{"formula": "pyrochlore Mn₂In₂O₇", "xc": "r2SCAN+U", "electron occupation of the 2p subshell per oxygen atom": 4.9, "centre of gravity of the occupied O 2p states with respect to the top of the valence band [eV]": -2.77}
{"formula": "Ca2PbCl6", "sg": "P-31m", "xc": "r2SCAN+rVV10", "electron occupation of the 6s subshell per lead atom": 2.0, "centre of gravity of the occupied Pb 6s states with respect to the top of the valence band [eV]": -5.78, "electron occupation of the 6p subshell per lead atom": 1.2, "electron occupation of the 3p subshell per chlorine atom": 5.7, "centre of gravity of the occupied Cl 3p states with respect to the top of the valence band [eV]": -1.69}
{"formula": "trigonal ZrNb₃In₂C₂", "sg": "#156", "xc": "r2SCAN", "electron occupation of the 5p subshell per indium atom": 2.2, "In 5p-band center vs. E_F (occupied states) [eV]": -3.09, "electron occupation of the 2p subshell per carbon atom": 3.2, "C 2p-band center vs. E_F (occupied states) [eV]": -4.40}
{"formula": "tetragonal Sr₂MgZn₃Al₄", "sg": "#115", "xc": "r2SCAN", "electron occupation of the 3d subshell per zinc atom": 9.9, "Zn 3d-band center vs. E_F (occupied states) [eV]": -7.37, "electron occupation of the 3p subshell per aluminum atom": 3.1, "Al 3p-band center vs. E_F (occupied states) [eV]": -2.15}
{"formula": "Sc4C2SbTe", "sg": "P-6m2", "xc": "r2SCAN", "electron occupation of the 3d subshell per scandium atom": 1.8, "electron occupation of the 2p subshell per carbon atom": 3.5, "C 2p-band center vs. E_F (occupied states) [eV]": -2.22, "electron occupation of the 5s subshell per antimony atom": 1.7, "Sb 5s-band center vs. E_F (occupied states) [eV]": -9.61, "electron occupation of the 5p subshell per antimony atom": 3.7}
{"formula": "monoclinic Pt₂CuAu₈", "sg": "#12", "xc": "r2SCAN", "electron occupation of the 5d subshell per platinum atom": 9.2, "Pt 5d-band center vs. E_F (occupied states) [eV]": -2.57, "electron occupation of the 3d subshell per copper atom": 9.8, "Cu 3d-band center vs. E_F (occupied states) [eV]": -2.27, "electron occupation of the 5d subshell per gold atom": 9.7, "Au 5d-band center vs. E_F (occupied states) [eV]": -4.40}
{"formula": "monoclinic NdWO₄Cl", "sg": "#12", "xc": "r2SCAN", "electron occupation of the 5d subshell per neodymium atom": 1.1, "centre of gravity of the occupied Nd 5d states with respect to the top of the valence band [eV]": -3.00, "electron occupation of the 5d subshell per tungsten atom": 3.1, "centre of gravity of the occupied W 5d states with respect to the top of the valence band [eV]": -4.31, "electron occupation of the 2p subshell per oxygen atom": 4.8, "centre of gravity of the occupied O 2p states with respect to the top of the valence band [eV]": -2.77}
{"formula": "hexagonal Ca(OH)Cl", "sg": "#186", "xc": "r2SCAN", "electron occupation of the 2p subshell per oxygen atom": 5.2, "centre of gravity of the occupied O 2p states with respect to the top of the valence band [eV]": -1.59, "electron occupation of the 1s subshell per hydrogen atom": 0.3, "centre of gravity of the occupied H 1s states with respect to the top of the valence band [eV]": -4.30, "electron occupation of the 3p subshell per chlorine atom": 5.8, "centre of gravity of the occupied Cl 3p states with respect to the top of the valence band [eV]": -1.07}
{"formula": "Ba2CaAu4Ga3", "sg": "P-4m2", "xc": "r2SCAN", "electron occupation of the 4p subshell per gallium atom": 2.7, "Ga 4p-band center vs. E_F (occupied states) [eV]": -2.50}
{"formula": "cubic Rh₂Cm₂O₇", "sg": "#227", "xc": "r2SCAN", "electron occupation of the 4d subshell per rhodium atom": 7.0, "Rh 4d-band center vs. E_F (occupied states) [eV]": -3.02, "Cm 6d PDOS per atom integrated over occupied states": 1.1, "mean energy of the occupied curium 6d states measured from E_F [eV]": -4.26, "Cm 5f PDOS per atom integrated over occupied states": 7.1, "mean energy of the occupied curium 5f states measured from E_F [eV]": -1.62}
{"formula": "tetragonal HfTi₄In₅", "sg": "#123", "xc": "r2SCAN", "electron occupation of the 5p subshell per indium atom": 2.4, "In 5p-band center vs. E_F (occupied states) [eV]": -3.20}
{"formula": "tetragonal HfMoSn₄", "sg": "#140", "xc": "r2SCAN", "electron occupation of the 5p subshell per tin atom": 2.6, "Sn 5p-band center vs. E_F (occupied states) [eV]": -3.08}
{"formula": "ZrSi2-type LuGe₂", "xc": "r2SCAN", "electron occupation of the 5d subshell per lutetium atom": 2.3, "Lu 5d-band center vs. E_F (occupied states) [eV]": -2.79, "electron occupation of the 4f subshell per lutetium atom": 14, "Lu 4f-band center vs. E_F (occupied states) [eV]": -4.63, "electron occupation of the 4s subshell per germanium atom": 1.4, "Ge 4s-band center vs. E_F (occupied states) [eV]": -8.26}
{"formula": "Sr3LaRhO6", "sg": "R-3c", "xc": "r2SCAN", "electron occupation of the 2p subshell per oxygen atom": 5.1, "centre of gravity of the occupied O 2p states with respect to the top of the valence band [eV]": -2.87}
{"formula": "LiLu2OsO6", "sg": "P21/c", "xc": "r2SCAN", "electron occupation of the 2p subshell per oxygen atom": 4.9, "centre of gravity of the occupied O 2p states with respect to the top of the valence band [eV]": -3.77}
{"formula": "tetragonal Ti₃TaIr₂", "sg": "#123", "xc": "r2SCAN", "electron occupation of the 3d subshell per titanium atom": 2.8, "Ti 3d-band center vs. E_F (occupied states) [eV]": -2.47, "electron occupation of the 5d subshell per tantalum atom": 4.1, "Ta 5d-band center vs. E_F (occupied states) [eV]": -1.83, "electron occupation of the 5d subshell per iridium atom": 8.0, "Ir 5d-band center vs. E_F (occupied states) [eV]": -3.88}